Computed values

C16H6O8Pb2 (C2/m) / r²SCAN+rVV10 and r²SCAN / αh 5.19 / stabilisation energy of the hole polaron 161 meV / mean polar LO phonon energy 28 meV
LuScO3 (P63cm) / DFT-r2SCAN / αh 5.09 / stabilisation energy of the hole polaron 399 meV / mean polar LO phonon energy 73 meV
BiCO3 (R-3m) / r²SCAN+rVV10 and r²SCAN / αh 2.81 / stabilisation energy of the hole polaron 105 meV / hole polaron effective mass 1.2 m_e / mean polar LO phonon energy 34 meV